intermetallic MgCuZn3 (space group P3m1)
functional: r2SCAN
net moment per formula unit: 0.00 μB

vanadium tungsten molybdenum selenide VWMoSe6 (space group P3m1)
functional: PBEsol+SOC
remark: another spin order may be lower
net magnetic moment per formula unit: 0.85 μB

Pt2S3 (platinum sesquisulfide) (space group Pmmn)
functional: rev-vdW-DF2
total spin moment: 0.00 μB per formula unit

Na3Ni(AsO4)(CO3) (space group P21/m)
functional: HSE06
magnetic moment: 0.00 μB per formula unit

intermetallic LiSc3Pt4 (space group P4/mmm)
functional: r2SCAN+rVV10
magnetic moment: 0.00 μB per formula unit

barium technetium oxide Ba2TcO3 (space group Immm)
functional: r2SCAN
total magnetic moment: 0.00 μB/formula unit

ytterbium osmium silicide YbOs2Si2 (space group I4/mmm)
functional: r2SCAN
total magnetic moment: 0.00 μB per formula unit

thallium copper manganese sulfide TlCuMnS2 (space group I-4m2)
functional: r2SCAN
net moment per formula unit: 0.00 μB

lanthanum titanium oxide LaTi3O6 (space group P21/c)
functional: r2SCAN+U
net moment per formula unit: 0.00 μB

magnesium zirconium titanium oxide Mg2ZrTiO6 (space group R3)
functional: r2SCAN
total spin moment: 0.00 μB/formula unit

intermetallic Cr2Co3Ir3 (space group Fmmm)
functional: optPBE-vdW
remark: doubtful
magnetic moment per formula unit: 0.11 μB

SrPtSbH (space group P3m1)
functional: r2SCAN
net moment per formula unit: 0.00 μB

iron iridium nitride Fe3IrN (space group Pm-3m)
functional: PBE
magnetic moment: 7.78 μB per formula unit

barium strontium manganese oxide Ba2SrMn2O8 (space group R-3m)
functional: r2SCAN+rVV10
remark: another spin order may be lower
total spin moment: 4.00 μB per formula unit

intermetallic Ti3TcRh2 (space group P4/mmm)
functional: r2SCAN
net magnetic moment: 0.00 μB per formula unit

intermetallic VGa3 (space group Pm-3n)
functional: PBEsol
remark: not the ground state; doubtful
net magnetic moment: 2.22 μB/formula unit

strontium rhodium hydride SrRhH3 (space group Pm-3m)
functional: PBEsol
net moment: 0.00 μB per formula unit

MnCoF6 (space group R-3)
functional: revPBE0
remark: not the ground state
magnetic moment: 6.0 μB/formula unit

iron titanium silicide Fe2TiSi (space group Pnma)
functional: r2SCAN
magnetic moment: 3.6 μB per formula unit

LiAgAl2Te4 (space group Pm)
functional: r2SCAN+rVV10
total spin moment per formula unit: 0.00 μB

Zn2GeSiAs4 (space group I-4)
functional: HSE06
total magnetic moment: 0.00 μB/formula unit

SmIr3B (space group Cm)
functional: PBEsol
remark: 4f moments left out
total magnetic moment per formula unit: 0.00 μB

Fe6TeSe5 (space group R3)
functional: r2SCAN
total magnetic moment: 0.00 μB/formula unit

gadolinium iridium nickel silicide Gd4IrNi6Si6 (space group Im-3m)
functional: PBE+U
remark: another spin order may be lower
total spin moment: 29.38 μB per formula unit